monoclinic Ba2Cu3F10 (C2/m, no. 12) was studied in r2SCAN meta-GGA, where its distance to the convex hull equals 22 meV per atom, its cohesive energy per atom equals 4.42 eV per atom and its ρ equals 5.34 g/cm³.
Within r2SCAN+rVV10, amorphous Ge27Se26Te26S21 (remark: a learned potential made the glass; this method failed its lab check; its conductivities tend to be low) is found to have an Allen–Feldman κ at 100 K of 0.117 W/(m·K), an Allen–Feldman κ at 150 K of 0.124 W/(m·K), an Allen–Feldman κ at 200 K of 0.127 W/(m·K), an Allen–Feldman κ at 250 K of 0.128 W/(m·K), an Allen–Feldman κ at 400 K of 0.130 W/(m·K) and an Allen–Feldman κ at 500 K of 0.131 W/(m·K).